Calculated properties

Ba6AsP2N (No. 14) by r2SCAN+rVV10 shifted to the HSE06 gap → theoretical E_onset − Eg 0.34 eV, photon energy at which the direct absorption coefficient reaches 10 μm⁻¹ 2.17 eV, direct absorption coefficient at 589 nm 7.2 per μm, photovoltaic efficiency limit of a 0.5 μm film from direct optical transitions 23.7 %